Calculated properties

[HSE] Sr2Ru3O8 (No. 12): calculated band gap = 1.90 eV
[r²SCAN] SrIn2Sn (P21/m): elastic constant (C46) = -6.2 GPa
[HSE] Li2SiSe3 (No. 9): mean distance from Se to its 4 nearest neighbours = 2.478 Å
[r2SCAN+rVV10] CsPbPSe4 (Pnma): distance to the next valence band = 0.00 eV